MgCu2Se2 (#166) / DFT (r2SCAN) / unit cell volume (hexagonal axes) 269.5 Å³ / number of formula units Z 3
CsAlO2 (Fd-3m) / DFT (r2SCAN) / unit cell volume 537.9 Å³ / number of formula units Z 8
SnPbSeS (#123) / DFT (r2SCAN) / unit cell volume (4 atoms) 108.1 Å³
Zr7RuPd16Ga8 (#225) / DFT (r2SCAN) / unit cell volume 2080 Å³ / number of formula units Z 4 / volume per atom 16.25 Å³
TiWC2 (R-3m) / DFT (r2SCAN) / unit cell volume (hexagonal axes, Z = 3) 122.2 Å³
CuAlS2 (P3m1) / r²SCAN+rVV10 / unit cell volume (Z = 1) 65.04 Å³
Hg3ZnSTeSe2 (#38) / DFT-LDA / unit cell volume 426.8 Å³ / number of atoms in the cell 16
Hf6C5Cl (#12) / DFT (r2SCAN) / unit cell volume 321.8 Å³ / number of formula units Z 2
Ge3SnO8 (#12) / DFT (r2SCAN) / unit cell volume (24 atoms) 240.2 Å³ / volume per atom 10.01 Å³
Rb3SbSe4 (#217) / PET-OMAD-S (machine-learned potential) / unit cell volume 555.6 Å³ / number of formula units Z 2 / volume per atom 34.73 Å³
KBiSn2O6 (#12) / DFT (PBE) / unit cell volume 372.3 Å³ / number of atoms in the cell 20
CrCo3S4 (#215) / DFT (r2SCAN) / unit cell volume (Z = 1) 131.3 Å³
L12 VPd3 / MEAM (force field) (remark: not the ground state) / unit cell volume (4 atoms) 57.93 Å³
Pb2AlTaO6 (#25) / DFT (PBEsol) / unit cell volume (Z = 1) 121.5 Å³ / volume per atom 12.15 Å³
IrRhAl2 (#123) / DFT (PBEsol) / unit cell volume (Z = 1) 52.99 Å³
NaMnP (#129) / PET-OMat-S (machine-learned potential) / unit cell volume 100.3 Å³ / number of atoms in the cell 6